DFT results

HSE predicts that ordered Mg0.5Cd0.5Se [P3m1] has a theoretical least direct gap of 2.36 eV, a theoretical band gap with spin-orbit coupling of 2.23 eV and a theoretical least direct gap with spin-orbit coupling of 2.23 eV.
r²SCAN predicts that LiAuP2 [Cc] has a theoretical least direct gap of 0.75 eV and a theoretical band gap with spin-orbit coupling of 0.40 eV.
HSE predicts that GaCoSe3 [Pnma] has a theoretical least direct gap of 1.66 eV, a theoretical band gap with spin-orbit coupling of 1.52 eV and a theoretical least direct gap with spin-orbit coupling of 1.52 eV.
HSE gives CoGa2S4 [I-42m] a theoretical least direct gap of 3.20 eV.
HSE predicts that ZnSb2Se [R3m] has a theoretical least direct gap of 0.88 eV, a density of 5.39 g/cm³ and an energy above competing phases of 112 meV/atom.
HSE gives ScZnRbF6 [Imma] a theoretical least direct gap of 7.01 eV and a theoretical band gap with spin-orbit coupling of 6.96 eV.
r2SCAN0 gives Y2Ge2O7 [P43212] a theoretical least direct gap of 7.16 eV, a density of 5.09 g/cm³ and an energy above competing phases of -41 meV/atom.
HSE predicts that AgLaBaSe2S [Cmcm] has a theoretical least direct gap of 2.70 eV and a theoretical band gap with spin-orbit coupling of 2.24 eV.
r²SCAN gives ZnBeCr4S8 [F-43m] a theoretical least direct gap of 1.61 eV.
HSE predicts that Ca4MnFe3Si10O30 [P1] has a theoretical least direct gap of 2.23 eV.
r²SCAN gives RhBiSr3O6 [R-3c] a theoretical least direct gap of 2.12 eV and a theoretical band gap with spin-orbit coupling of 1.73 eV.
HSE predicts that PrLiO2 [P2_1/c] (remark: 4f levels left out) has a theoretical least direct gap of 5.27 eV and a theoretical band gap with spin-orbit coupling of 4.95 eV.
r2SCAN+rVV10 predicts that C12H8CdCl2N2 [C2/c] has a theoretical least direct gap of 2.90 eV.
r2SCAN+rVV10 predicts that C15H12N2O2 [Cc] has a theoretical least direct gap of 2.78 eV.
r2SCAN+rVV10 gives GeSe2O8 [P-3] a theoretical least direct gap of 3.16 eV.
HSE gives C6O3N6 [P2_1] a theoretical least direct gap of 3.91 eV and a theoretical band gap with spin-orbit coupling of 3.75 eV.
HSE gives YSmRbCsS4 [Pmma] (remark: 4f levels left out) a theoretical least direct gap of 3.20 eV and a theoretical band gap with spin-orbit coupling of 3.12 eV.
HSE predicts that C30H28Cu2N6O12 [P-1] has a theoretical least direct gap of 3.43 eV.
HSE gives PdTb2O4 [P2_1/c] (remark: 4f levels left out) a theoretical least direct gap of 1.99 eV.
HSE gives SrHfTeO6 [P-31c] a theoretical least direct gap of 4.98 eV, a theoretical band gap with spin-orbit coupling of 4.84 eV and a theoretical least direct gap with spin-orbit coupling of 4.95 eV.
HSE gives GaNiBi2O6 [R3] a theoretical least direct gap of 1.28 eV and a theoretical band gap with spin-orbit coupling of 1.02 eV.
HSE predicts that InCs6Sb3 [P2_1/m] has a theoretical least direct gap of 1.31 eV and a theoretical band gap with spin-orbit coupling of 1.19 eV.
HSE gives MnMg3N4 [Pmn2_1] a theoretical least direct gap of 1.36 eV.
HSE gives SbAs3Te6 [P2_1/m] a theoretical least direct gap of 0.77 eV.
r2SCAN+rVV10 predicts that C12H9I2N3Pb [Cc] has a theoretical least direct gap of 1.89 eV and a theoretical band gap with spin-orbit coupling of 1.73 eV.
HSE predicts that BaBF10P [P-62m] has a theoretical least direct gap of 10.01 eV and a theoretical band gap with spin-orbit coupling of 10.00 eV.
HSE predicts that IrCa2K3O6 [C2/m] has a theoretical least direct gap of 1.75 eV.
HSE predicts that PmK3Cl6 [P2_1/c] (remark: 4f levels left out) has a theoretical least direct gap of 6.70 eV.
HSE predicts that ScLaF6 [Fm-3m] has a theoretical least direct gap of 9.30 eV and a theoretical band gap with spin-orbit coupling of 9.24 eV.
HSE predicts that C4H8ClN3O [P21/c] has a theoretical least direct gap of 5.40 eV and a theoretical band gap with spin-orbit coupling of 5.40 eV.
HSE predicts that SnZrTe3 [R-3] has a theoretical least direct gap of 0.83 eV, a density of 5.79 g/cm³ and an energy above competing phases of 115 meV/atom.
HSE gives NaY2OF5 [I-4m2] a theoretical least direct gap of 7.72 eV.